{"formula": "HgZn3S4 (mercury zinc sulfide)", "sg": "P-43m", "case": "carriers: electrons", "xc": "a thermal average over PBEsol's bands (fitted to HSE06's)", "conduction-band conductivity mass m*σ based on HSE06 band energies [m_0]": 0.188}